Computed values

With DFT (r2SCAN), we obtain for tetragonal Ta4Nb5Rh (space group P4/mmm) an imaginary part of the interband dielectric function at 3 eV of 17 and an imaginary part of the interband dielectric function at 5 eV of 17.

With r²SCAN shifted to the HSE06 gap, we obtain for tetragonal plumbic oxide (space group I41/amd) an ordinary refractive index at 589 nm of 2.61 and a refractive index for 589 nm light polarised parallel to the c-axis of 3.02. When PbO2 (plattnerite, P42/mnm) is measured, the refractive index is 2.3 (in the basal plane). When PbO2 (rutile, P42/mnm) is measured, the refractive index is 2.25 (at 589 nm, along c).

Calculations on monoclinic Sr3Ag2As4 (space group C2/m) with r²SCAN+rVV10 yield a σ_abs/V for a small spherical nanoparticle in water at λ = 400–700 nm of 13 μm²/μm³ and a σ_abs/V for a small spherical nanoparticle in water at λ = 700–1350 nm of 5.9 μm²/μm³.

With DFT (r2SCAN), we obtain for orthorhombic Ti4VCo3 (space group Pmmm) a ρλ along the worst axis of 18.8 ×10⁻¹⁶ Ω m² and a charge-current spin polarization Pj of 27 %.

Calculations on K2MoO4 (space group C2/m) with DFT (r2SCAN) yield a Fröhlich polaron constant α of conduction electrons of 9.65, a hole polaron coupling constant (Froehlich alpha) of 10.1 and an effective LO phonon energy ħω_LO of 31 meV.

Calculations on triclinic silver(II) sulphate (space group P-1) with DFT (r2SCAN) yield an average QTAIM atomic volume of Ag of 18.1 Å³, an average QTAIM atomic volume of S of 3.5 Å³ and an average QTAIM atomic volume of O of 15.1 Å³.

Calculations on monoclinic K2PbSn2Se4 (space group C2/m) with hybrid DFT (HSE06) yield a theoretical maximum bandgap in the neighbourhood of the Fermi energy of 1.112 eV and a theoretical HOMO-LUMO energy gap ΔEHL of 1.112 eV.

Calculations on electron carriers in monoclinic Mg2CdTe3 (space group Cc) with r²SCAN+SOC yield a peak relaxation-time-normalized power factor at 600 K with S at least 100 μV K⁻¹ in absolute value of 4.5 ×10¹⁰ W/(m K² s) and a peak relaxation-time-normalized power factor at 900 K with S at least 100 μV K⁻¹ in absolute value of 9.2 ×10¹⁰ W/(m K² s).

Calculations on CaCu(AsO4)(OH) (space group P212121) with r²SCAN+U yield a first-neighbor distance r(H–O) of 0.98 Å, a first-neighbor distance r(As–O) of 1.69 Å, a first-neighbor distance r(Cu–O) of 1.89 Å and a first-neighbor distance r(Ca–O) of 2.37 Å.

Calculations on CaTi4N6 (space group Cmcm) with r²SCAN+SOC yield a SOC-induced valence-band spin splitting of 0.00 meV, a valence-band spin-splitting coefficient α of 0.00 eV Å, a spin splitting of the conduction band of 0.00 meV and a conduction-band spin-splitting coefficient α of 0.00 eV Å.

With r²SCAN+rVV10 shifted to the HSE06 gap, we obtain for RbAsCl6 (space group F-43m) a long-wavelength refractive index of 1.79, an electronic dielectric constant of 3.21, an optical constant n at 589 nm of 1.87, an absorption threshold for vertical transitions at α = 1 μm⁻¹ of 2.63 eV, a theoretical absorption onset relative to the band gap of 0.78 eV and an absorption threshold for vertical transitions at α = 10 μm⁻¹ of 3.35 eV.

With r²SCAN with HSE06 band edges, we obtain for Al on Si's site in BaBe2Si2O7 (space group Pmn21) a trap level Et − Ev (+/0) of 0.45 eV, a trap depth Ec − Et (+/0) of 7.19 eV, a trap level Et − Ev (0/-) of 1.56 eV and a trap depth Ec − Et (0/-) of 6.08 eV.